Computed values

Calculations on tetragonal Ti2MoCo intermetallic (P4/mmm, tetragonal) with rev-vdW-DF2 yield a unit cell volume (Z = 1) of 56.94 Å³.
With SevenNet-0+D3(BJ) (machine-learned potential), we obtain for 3R-MoSSe a unit cell volume (hexagonal axes) of 166.5 Å³ and a number of atoms in the cell of 9.
With r2SCAN, we obtain for hexagonal Y3CoIn3Sn2 intermetallic (P-62m, hexagonal) a unit cell volume (9 atoms) of 214.0 Å³ and a volume per atom of 23.78 Å³.
Calculations on trigonal TaW4Mo intermetallic (P-3m1, trigonal) with EAM (force field) yield a unit cell volume of 96.94 Å³ and a number of atoms in the cell of 6.